Ca2TiO4 (space group #62), 600 K by DFT (r2SCAN) => a-axis lattice thermal conductivity 2.3 W/m·K, b-direction phonon thermal conductivity kph 3.8 W/m·K, lattice thermal conductivity along [001] 3.8 W/m·K
C40 tantalum disilicide, 600 K by DFT (r2SCAN) (remark: metallic, and in good metals electrons carry most of the heat; by r2SCAN, their part is 25 W/(m K) at 300 K; the lattice part leaves out scattering by electrons, so may be too high) => lattice thermal conductivity κL 9.1 W/m·K, lattice thermal conductivity without isotope scattering 9.1 W/m·K, lattice thermal conductivity of a polycrystal with 100 nm grains 5.2 W/m·K, thermal diffusivity α (lattice only) 3.3 mm²/s, isochoric heat capacity per unit volume 2.77 MJ/(m³ K), specific-heat-weighted anharmonic phonon linewidth in percent of frequency 1.2
CrTeS (space group P3m1), at 600 K by r2SCAN+rVV10 (remark: metallic, and in good metals electrons carry most of the heat; the lattice part leaves out scattering by electrons, so may be too high) => lattice thermal conductivity κL 2.3 W/m·K, lattice thermal conductivity without isotope scattering 2.3 W/m·K, lattice thermal conductivity of a polycrystal with 100 nm grains 1.9 W/m·K, thermal diffusivity α (lattice only) 1.3 mm²/s, isochoric heat capacity per unit volume 1.84 MJ/(m³ K), specific-heat-weighted anharmonic phonon linewidth in percent of frequency 4.4
Al2GeO5 (space group #63), 600 K by DFT (r2SCAN) => lattice thermal conductivity κL 5.4 W/m·K, lattice thermal conductivity without isotope scattering 5.4 W/m·K, lattice thermal conductivity of a polycrystal with 100 nm grains 4.1 W/m·K, thermal diffusivity α (lattice only) 1.4 mm²/s, isochoric heat capacity per unit volume 3.73 MJ/(m³ K), specific-heat-weighted anharmonic phonon linewidth in percent of frequency 7.1
AgBS2 (space group #161), 300 K by DFT (r2SCAN) => lattice thermal conductivity κL 0.46 W/m·K, lattice thermal conductivity without isotope scattering 0.46 W/m·K, lattice thermal conductivity of a polycrystal with 100 nm grains 0.42 W/m·K, thermal diffusivity α (lattice only) 0.30 mm²/s, isochoric heat capacity per unit volume 1.55 MJ/(m³ K)
Y2CoTiO6 (space group P21/c), at 300 K by r2SCAN+U => lattice thermal conductivity κL 4.7 W/m·K, lattice thermal conductivity without isotope scattering 4.7 W/m·K, lattice thermal conductivity of a polycrystal with 100 nm grains 3.3 W/m·K, thermal diffusivity α (lattice only) 1.6 mm²/s, isochoric heat capacity per unit volume 2.86 MJ/(m³ K), specific-heat-weighted anharmonic phonon linewidth in percent of frequency 2.6
YVS3 (space group #62), 300 K by DFT (r2SCAN) => a-axis lattice thermal conductivity 3.4 W/m·K, b-direction phonon thermal conductivity kph 2.6 W/m·K, lattice thermal conductivity along [001] 2.6 W/m·K
Cu2MoSe4 (space group I-42m), at 600 K by r2SCAN+rVV10 => a-axis lattice thermal conductivity 3.0 W/m·K, b-direction phonon thermal conductivity kph 3.0 W/m·K, lattice thermal conductivity along [001] 0.67 W/m·K
Cu2MgSiTeSe3 (space group #8), 600 K by DFT (r2SCAN) => lattice thermal conductivity κL 1.9 W/m·K, lattice thermal conductivity without isotope scattering 2.0 W/m·K, lattice thermal conductivity of a polycrystal with 100 nm grains 1.2 W/m·K, thermal diffusivity α (lattice only) 1.1 mm²/s, isochoric heat capacity per unit volume 1.74 MJ/(m³ K), specific-heat-weighted anharmonic phonon linewidth in percent of frequency 5.6
matlockite-type terbium oxide chloride, 600 K by DFT (r2SCAN) => lattice thermal conductivity κL 2.8 W/m·K, lattice thermal conductivity without isotope scattering 2.8 W/m·K, lattice thermal conductivity of a polycrystal with 100 nm grains 2.5 W/m·K, thermal diffusivity α (lattice only) 1.2 mm²/s, isochoric heat capacity per unit volume 2.34 MJ/(m³ K), specific-heat-weighted anharmonic phonon linewidth in percent of frequency 5.0
Sr2CaMgSe4 (space group #10), 600 K by r2SCAN+rVV10 => a-axis lattice thermal conductivity 1.6 W/m·K, b-direction phonon thermal conductivity kph 1.5 W/m·K, lattice thermal conductivity along [001] 1.4 W/m·K
LaYO2(CN2) (space group #156), 300 K by DFT (r2SCAN) => a-axis lattice thermal conductivity 5.8 W/m·K, b-direction phonon thermal conductivity kph 5.8 W/m·K, lattice thermal conductivity along [001] 3.3 W/m·K
BaAs2P (space group #12), 600 K by r2SCAN+rVV10 => lattice thermal conductivity κL 1.1 W/m·K, lattice thermal conductivity without isotope scattering 1.1 W/m·K, lattice thermal conductivity of a polycrystal with 100 nm grains 0.93 W/m·K, thermal diffusivity α (lattice only) 0.75 mm²/s, isochoric heat capacity per unit volume 1.52 MJ/(m³ K), specific-heat-weighted anharmonic phonon linewidth in percent of frequency 4.0
Ba2SiO2S2 (space group #11), 600 K by DFT (r2SCAN) => lattice thermal conductivity κL 1.2 W/m·K, lattice thermal conductivity without isotope scattering 1.2 W/m·K, lattice thermal conductivity of a polycrystal with 100 nm grains 0.99 W/m·K, thermal diffusivity α (lattice only) 0.66 mm²/s, isochoric heat capacity per unit volume 1.77 MJ/(m³ K), specific-heat-weighted anharmonic phonon linewidth in percent of frequency 6.3
LiScF4 (space group I41/a), at 300 K by DFT (r2SCAN) => lattice thermal conductivity κL 5.2 W/m·K, lattice thermal conductivity without isotope scattering 5.2 W/m·K, lattice thermal conductivity of a polycrystal with 100 nm grains 4.3 W/m·K, thermal diffusivity α (lattice only) 1.6 mm²/s, isochoric heat capacity per unit volume 3.24 MJ/(m³ K), specific-heat-weighted anharmonic phonon linewidth in percent of frequency 3.4
Cu3Mg2SbO6 (space group #167), 600 K by DFT (r2SCAN) => lattice thermal conductivity κL 6.4 W/m·K, lattice thermal conductivity without isotope scattering 6.5 W/m·K, lattice thermal conductivity of a polycrystal with 100 nm grains 4.6 W/m·K, thermal diffusivity α (lattice only) 2.0 mm²/s, isochoric heat capacity per unit volume 3.24 MJ/(m³ K), specific-heat-weighted anharmonic phonon linewidth in percent of frequency 3.1
pseudobrookite Sc2TiO5, 600 K by DFT (r2SCAN) => lattice thermal conductivity κL 4.6 W/m·K, lattice thermal conductivity without isotope scattering 4.6 W/m·K, lattice thermal conductivity of a polycrystal with 100 nm grains 3.7 W/m·K, thermal diffusivity α (lattice only) 1.5 mm²/s, isochoric heat capacity per unit volume 3.05 MJ/(m³ K), specific-heat-weighted anharmonic phonon linewidth in percent of frequency 5.8
RbDy(SO4)2 (space group Pnna), at 300 K by DFT (r2SCAN) => a-axis lattice thermal conductivity 2.0 W/m·K, b-direction phonon thermal conductivity kph 0.64 W/m·K, lattice thermal conductivity along [001] 2.7 W/m·K
MgSnF6 (space group R-3), at 300 K by DFT (r2SCAN) => a-axis lattice thermal conductivity 5.3 W/m·K, b-direction phonon thermal conductivity kph 5.3 W/m·K, lattice thermal conductivity along [001] 7.8 W/m·K
Mg14ZnMnO16 (space group Pmmm), at 600 K by r2SCAN+U => lattice thermal conductivity κL 12 W/m·K, lattice thermal conductivity without isotope scattering 12 W/m·K, lattice thermal conductivity of a polycrystal with 100 nm grains 6.7 W/m·K, thermal diffusivity α (lattice only) 2.9 mm²/s, isochoric heat capacity per unit volume 4.07 MJ/(m³ K), specific-heat-weighted anharmonic phonon linewidth in percent of frequency 2.7
BaNi2Sn2O7 (space group #139), 300 K by r2SCAN+U => lattice thermal conductivity κL 6.1 W/m·K, lattice thermal conductivity without isotope scattering 6.2 W/m·K, lattice thermal conductivity of a polycrystal with 100 nm grains 4.6 W/m·K, thermal diffusivity α (lattice only) 2.2 mm²/s, isochoric heat capacity per unit volume 2.73 MJ/(m³ K), specific-heat-weighted anharmonic phonon linewidth in percent of frequency 2.0
CuGaGeTe4 (space group #82), 600 K by r2SCAN+rVV10 => lattice thermal conductivity κL 2.3 W/m·K, lattice thermal conductivity without isotope scattering 2.4 W/m·K, lattice thermal conductivity of a polycrystal with 100 nm grains 1.7 W/m·K, thermal diffusivity α (lattice only) 1.7 mm²/s, isochoric heat capacity per unit volume 1.42 MJ/(m³ K), specific-heat-weighted anharmonic phonon linewidth in percent of frequency 4.1
MnCrVS4 (space group #8), 600 K by DFT (r2SCAN) => a-axis lattice thermal conductivity 1.8 W/m·K, b-direction phonon thermal conductivity kph 2.0 W/m·K, lattice thermal conductivity along [001] 1.6 W/m·K
tricalcium tungstate (Ca3WO6) (space group #14), 300 K by DFT (r2SCAN) => lattice thermal conductivity κL 2.6 W/m·K, lattice thermal conductivity without isotope scattering 2.6 W/m·K, lattice thermal conductivity of a polycrystal with 100 nm grains 2.1 W/m·K, thermal diffusivity α (lattice only) 1.0 mm²/s, isochoric heat capacity per unit volume 2.54 MJ/(m³ K), specific-heat-weighted anharmonic phonon linewidth in percent of frequency 4.3
calcium scandium oxide (CaSc2O4) (space group #62), 300 K by DFT (r2SCAN) => lattice thermal conductivity κL 7.0 W/m·K, lattice thermal conductivity without isotope scattering 7.1 W/m·K, lattice thermal conductivity of a polycrystal with 100 nm grains 5.4 W/m·K, thermal diffusivity α (lattice only) 2.5 mm²/s, isochoric heat capacity per unit volume 2.77 MJ/(m³ K), specific-heat-weighted anharmonic phonon linewidth in percent of frequency 1.8
sarcopside ferrous orthophosphate, 300 K by r2SCAN+U => lattice thermal conductivity κL 4.6 W/m·K, lattice thermal conductivity without isotope scattering 4.6 W/m·K, lattice thermal conductivity of a polycrystal with 100 nm grains 3.4 W/m·K, thermal diffusivity α (lattice only) 1.9 mm²/s, isochoric heat capacity per unit volume 2.43 MJ/(m³ K), specific-heat-weighted anharmonic phonon linewidth in percent of frequency 2.3
Al2MoO6 (space group #136), 300 K by DFT (r2SCAN) => a-axis lattice thermal conductivity 12 W/m·K, b-direction phonon thermal conductivity kph 12 W/m·K, lattice thermal conductivity along [001] 9.8 W/m·K
Hg(NH2)Cl (space group Pmma), at 300 K by r2SCAN+rVV10 => a-axis lattice thermal conductivity 3.3 W/m·K
neodymium oxyselenide (Nd2O2Se) (space group #164), 600 K by DFT (r2SCAN) => a-axis lattice thermal conductivity 6.9 W/m·K, b-direction phonon thermal conductivity kph 6.9 W/m·K, lattice thermal conductivity along [001] 4.7 W/m·K
BaAlGeH (space group #156), 600 K by DFT (r2SCAN) => a-axis lattice thermal conductivity 4.3 W/m·K, b-direction phonon thermal conductivity kph 4.3 W/m·K, lattice thermal conductivity along [001] 3.0 W/m·K
ScAl(BO3)2 (space group R-3), at 600 K by DFT (r2SCAN) => lattice thermal conductivity κL 10 W/m·K, lattice thermal conductivity without isotope scattering 10 W/m·K, lattice thermal conductivity of a polycrystal with 100 nm grains 7.9 W/m·K, thermal diffusivity α (lattice only) 2.6 mm²/s, isochoric heat capacity per unit volume 3.87 MJ/(m³ K), specific-heat-weighted anharmonic phonon linewidth in percent of frequency 2.0
ScGeNbO6 (space group #102), 300 K by DFT (r2SCAN) => a-axis lattice thermal conductivity 9.6 W/m·K, b-direction phonon thermal conductivity kph 9.6 W/m·K, lattice thermal conductivity along [001] 8.7 W/m·K